Computed values

## Ba₂YTaO₆ (Fm3̄m, No. 225)
DFT-PBE results
unit cell volume (40 atoms): 616.4 Å³
volume per atom: 15.41 Å³

## Sn3Si5C6Ge2 (P3m1)
rev-vdW-DF2 results
cell volume: 242.2 Å³
number of formula units Z: 1

## LiPt₂Sn (P6₃/mmc, No. 194)
DFT-r2SCAN results
cell volume V: 141.1 Å³
number of formula units Z: 2

## GaTaCl₆ (R3̄, No. 148)
r2SCAN+rVV10 results
unit cell volume (hexagonal axes): 634.8 Å³
number of atoms in the cell: 24

## YbBeO2 (P21/c)
DFT-r2SCAN results
unit cell volume: 182.9 Å³
number of atoms in the cell: 16

## PbVS₃ (Pm3̄m, No. 221)
DFT (LDA) results
volume of the conventional unit cell: 94.69 Å³
number of atoms in the cell: 5
volume per atom: 18.94 Å³

## Ir₃Zn (Pmmm, No. 47)
HISS results
unit cell volume: 55.01 Å³
number of formula units Z: 1

## rock salt PbTe (Fm3̄m, No. 225)
DFT-PBEsol results
volume of the conventional unit cell (Z = 4): 266.4 Å³

## Si3Sn2C (P321)
DFT-PBEsol results
unit cell volume (12 atoms): 238.6 Å³
volume per atom: 19.88 Å³

## NbCoCu (Imma, No. 74)
DFT-PBEsol results
unit cell volume: 153.0 Å³
number of formula units Z: 4
volume per atom: 12.75 Å³

## MgTi₂Ir₃ (P4/mmm, No. 123)
r2SCAN+D3(BJ)-ATM results
unit-cell volume: 89.13 Å³
number of formula units Z: 1
volume per atom: 14.85 Å³

## KLaHf₂O₆ (Amm2, No. 38)
MACE-MPA-0 (machine-learned potential) results
unit cell volume: 282.2 Å³
number of atoms in the cell: 20
volume per atom: 14.11 Å³

## RhNiCuAl₃ (Amm2, No. 38)
DFT (LDA) results
unit cell volume: 147.7 Å³
number of formula units Z: 2

## GaPO₄ (Pnma, No. 62)
PET-OMat-S (machine-learned potential) results
unit cell volume (24 atoms): 264.9 Å³
volume per atom: 11.04 Å³

## NaMgSb (P4/nmm, No. 129)
DFT-PBEsol results
cell volume V: 162.0 Å³
number of atoms in the cell: 6

## CuSO4·5H2O (P-1)
AM05 results
conventional cell volume: 379.3 Å³
number of formula units Z: 2

## LuInGa₂O₆ (Cm, No. 8)
SevenNet-l3i5 (machine-learned potential) results
volume of the unit cell: 249.0 Å³
number of atoms in the cell: 20

## HfSnO4 (Cmmm)
SCAN results
volume of the unit cell (Z = 2): 146.3 Å³
volume per atom: 12.19 Å³

## CoPd₃ (Pm3̄m, No. 221)
SevenNet-l3i5 (machine-learned potential) results
conventional cell volume (4 atoms): 58.11 Å³
volume per atom: 14.53 Å³

## NiVF6 (R-3)
r2SCAN+U results
conventional cell volume (hexagonal axes): 288.0 Å³
number of formula units Z: 3
volume per atom: 12.00 Å³

## TaNbC₂ (P3m1, No. 156)
DFT-PBEsol results
cell volume V: 131.8 Å³
number of formula units Z: 3
volume per atom: 10.99 Å³

## AuZn₅ (P6̄2m, No. 189)
DFT-r2SCAN results
unit-cell volume (Z = 1): 87.12 Å³

## MgNbCoB₆ (Pmma, No. 51)
DFT-PBEsol results
unit cell volume (Z = 2): 156.8 Å³

## SrZn₁₃ (Fm3̄c, No. 226)
MACE-MPA-0 (machine-learned potential) results
unit cell volume: 1855 Å³
number of formula units Z: 8
volume per atom: 16.57 Å³

## RuNiSi (P4/nmm, No. 129)
DFT-r2SCAN results
volume of the conventional unit cell: 73.38 Å³
number of formula units Z: 2

## Nb₃WMo₈ (Immm, No. 71)
DFT-PBEsol results
unit cell volume (24 atoms): 380.3 Å³

## Li6Ni13Si6O32 (C2/m)
DFT-r2SCAN results
unit cell volume (Z = 2): 1016 Å³
volume per atom: 8.910 Å³

## CuAlF4 (R-3m)
DFT-PBE results
cell volume (hexagonal axes): 197.3 Å³
number of formula units Z: 3

## CoAl₃ (P4/mmm, No. 123)
DFT-PBEsol results
unit-cell volume: 55.50 Å³
number of atoms in the cell: 4

## NaH₄F₅ (I4₁/a, No. 88)
DFT-r2SCAN results
cell volume V: 406.8 Å³
number of formula units Z: 4
volume per atom: 10.17 Å³

## LaMnBiO₆ (P312, No. 149)
r2SCAN+rVV10 results
remark: not the ground state
volume of the conventional unit cell (Z = 1): 123.6 Å³

## SnSi₄C (Imm2, No. 44)
PET-MAD-S 1.6 (machine-learned potential) results
conventional cell volume: 220.5 Å³
number of atoms in the cell: 12